Computed values

Calculations on MnSb2F8 (C2/m) with r2SCAN+U+rVV10 yield a net magnetic moment μ of 0.0 μ_B/atom.
Calculations on Sr2NiZnN (P4/mmm) with r²SCAN yield a net magnetic moment μ of 0.0 μ_B/atom.
With r²SCAN, we obtain for HfFe4As2 (P42/mnm) a net magnetic moment μ of 1.4 μ_B/atom.
With r²SCAN, we obtain for RaMn2N2 (Pnma) a net magnetic moment μ of 0.0 μ_B/atom.
Calculations on SrGa2Te2Se2 (Cccm) with HSEsol yield a net magnetic moment μ of 0.0 μ_B/atom.
With r²SCAN, we obtain for Fe3Ge2 (R-3m) a net magnetic moment μ of 0.0 μ_B/atom. Experiment gives Fe1.5Ge (alloy, Ni2In type, P63/mmc) a saturation moment per atom of 0.84 μB.
With r²SCAN, we obtain for TiV2Tc2Co (P42/mmc) a net magnetic moment μ of 0.2 μ_B/atom.
With r2SCAN+rVV10, we obtain for Co2VTe3 (P21/m) a net magnetic moment μ of 0.0 μ_B/atom.